According to HSE06 hybrid DFT, cubic NbVW2 in Fm-3m, No. 225 has a cell volume V of 247.7 Å³ and a number of formula units Z of 4.
At the r²SCAN+SOC level, tetragonal trivanadium silicide in P4/mmm, No. 123 shows a cell volume V (Z = 1) of 51.95 Å³.